Computed values

The (010) face of NaSr3Sb2H (space group Immm) (slab thickness = 12.2 Å) was studied in r2SCAN, where its film thickness measured between the outermost atomic centers equals 10.80 angstrom and its smallest interatomic separation equals 2.381 angstrom.